{"formula": "Ta₄Pt₃", "sg": "#191", "xc": "MACE-MPA-0 (machine-learned potential)", "unit cell volume (Z = 1) [Å³]": 117.5, "volume per atom [Å³]": 16.78}
{"formula": "Al₃PSb₂", "sg": "#44", "xc": "PBEsol", "unit cell volume (12 atoms) [Å³]": 312.1}
{"formula": "BaTl₂Se₂O₈", "sg": "#166", "xc": "HSE06", "unit cell volume (hexagonal axes) [Å³]": 694.3, "number of atoms in the cell": 39}
{"formula": "TaVIr₂O₈", "sg": "#71", "xc": "SevenNet-0 (machine-learned potential)", "unit-cell volume (Z = 2) [Å³]": 271.0}
{"formula": "GdSnN", "sg": "#129", "xc": "PBEsol", "conventional cell volume [Å³]": 127.2, "number of formula units Z": 2}
{"formula": "CuAgGeSeTe₂", "sg": "#4", "xc": "PBEsol", "unit cell volume (Z = 2) [Å³]": 316.1, "volume per atom [Å³]": 26.34}
{"formula": "InGaBi2", "sg": "P-4m2", "xc": "PBEsol", "unit cell volume [Å³]": 109.7, "number of formula units Z": 1}
{"formula": "MgAlGaO₄", "sg": "#36", "xc": "PBEsol", "unit cell volume (28 atoms) [Å³]": 252.1}
{"formula": "AgCd₂AlSe₄", "sg": "#8", "xc": "r2SCAN", "cell volume [Å³]": 428.6, "number of atoms in the cell": 16, "volume per atom [Å³]": 26.79}
{"formula": "GaBPSb", "sg": "P3m1", "xc": "PET-MAD-S 1.6 (machine-learned potential)", "volume of the conventional unit cell (Z = 1) [Å³]": 76.65}
{"formula": "HfTeHI", "sg": "#160", "xc": "HSE06+D3", "cell volume V (hexagonal axes) [Å³]": 268.8, "number of formula units Z": 3}
{"formula": "bcc V", "xc": "PBEsol", "volume of the unit cell [Å³]": 26.14, "number of atoms in the cell": 2}
{"formula": "InAlO₃", "sg": "#194", "xc": "PBEsol+D3(BJ)", "unit cell volume [Å³]": 109.2, "number of formula units Z": 2}
{"formula": "RbTl₂TaO₄", "sg": "#8", "xc": "r2SCAN", "volume of the unit cell (16 atoms) [Å³]": 353.9}
{"formula": "Pd₆Ag₃AuSn₂", "sg": "#8", "xc": "MACE-MPA-0 (machine-learned potential)", "cell volume (24 atoms) [Å³]": 408.3}
{"formula": "TaZrWMo", "sg": "#216", "xc": "PBEsol", "volume of the unit cell (Z = 4) [Å³]": 274.9, "volume per atom [Å³]": 17.18}
{"formula": "BaHfP₂", "sg": "#166", "xc": "r2SCAN", "conventional cell volume (hexagonal axes) [Å³]": 294.2, "number of atoms in the cell": 12, "volume per atom [Å³]": 24.52}
{"formula": "Sr₂Ru₄Si₃Ge", "sg": "#38", "xc": "HSE06", "cell volume [Å³]": 370.2, "number of formula units Z": 2}
{"formula": "ScZr₂In", "sg": "#123", "xc": "r2SCAN", "unit cell volume [Å³]": 89.84, "number of formula units Z": 1}
{"formula": "W6PtAl", "sg": "Pm-3", "xc": "r2SCAN", "cell volume [Å³]": 124.7, "number of formula units Z": 1}
{"formula": "Pb3Hg2Se5", "sg": "R3m", "xc": "LDA", "volume of the conventional unit cell (hexagonal axes) [Å³]": 992.2, "number of formula units Z": 3}
{"formula": "HfZrTi₂S₈", "sg": "#12", "xc": "r²SCAN+D3(BJ)", "conventional cell volume (24 atoms) [Å³]": 500.3}
{"formula": "InGaSb2", "sg": "P3m1", "xc": "LDA", "volume of the unit cell [Å³]": 369.8, "number of formula units Z": 3}
{"formula": "Ag24GaSi7O32", "sg": "R3", "xc": "r2SCAN", "conventional cell volume (hexagonal axes) [Å³]": 2519, "number of formula units Z": 3, "volume per atom [Å³]": 13.12}
{"formula": "MoO₃·H₂O", "sg": "#1", "xc": "r²SCAN+rVV10", "conventional cell volume (Z = 1) [Å³]": 75.81}
{"formula": "Mg2TiO4", "sg": "C2/m", "xc": "PET-OMAD-S (machine-learned potential)", "cell volume [Å³]": 162.4, "number of formula units Z": 2}
{"formula": "antiperovskite Lu₃AlC", "sg": "#221", "xc": "r2SCAN", "unit cell volume [Å³]": 104.9, "number of formula units Z": 1}
{"formula": "TiCrC", "sg": "#160", "xc": "SevenNet-l3i5 (machine-learned potential)", "conventional cell volume (hexagonal axes, 36 atoms) [Å³]": 411.7}
{"formula": "ZrS₂O₈", "sg": "#12", "xc": "LDA", "remark": "doubtful: it relaxed to a cell whose proportions differ from the given one's by over 8%", "conventional cell volume (Z = 2) [Å³]": 241.5}
{"formula": "V₂WSi₆", "sg": "#21", "xc": "WC", "unit cell volume [Å³]": 232.1, "number of atoms in the cell": 18}
{"formula": "ZnF2", "sg": "Pbcn", "xc": "r2SCAN", "unit-cell volume [Å³]": 136.0, "number of atoms in the cell": 12}
{"formula": "La₇In", "sg": "#225", "xc": "HSE06", "volume of the unit cell [Å³]": 1127, "number of formula units Z": 4}